Calculated properties

With GGA-PBEsol, we obtain for Nb<sub>5</sub>Pd (No. 123) a unit-cell volume (6 atoms) of 102.3 Å³. With r²SCAN, we obtain for MgGa<sub>2</sub>GeN<sub>4</sub> (No. 31) a unit cell volume (16 atoms) of 184.6 Å³. With r2SCAN+rVV10, we obtain for Li<sub>2</sub>ZnOsO<sub>6</sub> (No. 146) a conventional cell volume (hexagonal axes, 30 atoms) of 291.6 Å³. Calculations on CsGaSe3 (P21/c) with GGA-PBEsol yield a unit-cell volume of 631.0 Å³, a number of formula units Z of 4 and a volume per atom of 31.55 Å³. With HSE, we obtain for CuSn (No. 191) a unit-cell volume (Z = 3) of 117.0 Å³ and a volume per atom of 19.49 Å³. Calculations on 1T-TiS<sub>2</sub> (No. 164) with rev-vdW-DF2 yield a unit-cell volume (Z = 1) of 56.12 Å³ and a volume per atom of 18.71 Å³. With r²SCAN, we obtain for SrLaCrTaO6 (P21) a volume of the unit cell (Z = 2) of 263.8 Å³. Calculations on RuCoAl<sub>2</sub> (No. 225) with r2SCAN+rVV10 yield a unit cell volume (Z = 4) of 196.0 Å³ and a volume per atom of 12.25 Å³. With r2SCAN+D3(BJ), we obtain for In<sub>2</sub>Al<sub>4</sub>Sb<sub>3</sub>As<sub>3</sub> (No. 156) a volume of the unit cell of 329.2 Å³ and a number of formula units Z of 1. Calculations on Ti<sub>2</sub>GeO<sub>6</sub> (No. 136) with r²SCAN yield a unit-cell volume of 181.3 Å³ and a number of formula units Z of 2. Calculations on tetragonal scheelite BiVO4 (I41/a) with GGA-PBE yield a volume of the unit cell (Z = 4) of 314.4 Å³ and a volume per atom of 13.10 Å³. With r²SCAN, we obtain for Nb4Pd8TlInGa2 (Fmmm) a volume of the conventional unit cell of 1037 Å³, a number of formula units Z of 4 and a volume per atom of 16.20 Å³. Calculations on Cd2SeTe (Pmm2) with BEEF-vdW yield a cell volume V (12 atoms) of 405.7 Å³. With r²SCAN, we obtain for ZnFe<sub>4</sub>S<sub>5</sub> (No. 85) a conventional cell volume (Z = 2) of 400.8 Å³ and a volume per atom of 20.04 Å³. Calculations on Zn5Hg3Se4Te4 (Cm) with Stillinger-Weber (force field) yield a conventional cell volume of 875.9 Å³ and a number of formula units Z of 2. Calculations on SrCaGa<sub>2</sub>Sn<sub>2</sub> (No. 194) with r²SCAN yield a volume of the unit cell of 325.8 Å³ and a number of atoms in the cell of 12.